- orthorhombic Rb$_2$SnAs$_2$ (Ibam): r²SCAN+rVV10 mean phonon frequency (Rb) 65 cm-1, mean phonon frequency (Sn) 136 cm-1, mean phonon frequency (As) 128 cm-1
- triclinic Ag$_3$Mn(NO$_3$)F$_6$ (P1): HSE06 calculated band gap 2.8 eV
- monoclinic KTlBeF$_6$ (P2$_1$/m): r2SCAN electron density of states mass 0.88 m_e, effective density of conduction states at 300 K 2.1e+19 per cm³, distance to the next conduction band 1.54 eV, hole mass 10 m_e, hole density of states mass 13 m_e, effective density of valence states at 300 K 1.1e+21 per cm³
- hexagonal ordered W$_{0.5}$Mo$_{0.5}$TeSe (P$\bar{6}$m2): r²SCAN+rVV10 electron effective mass 0.47 electron masses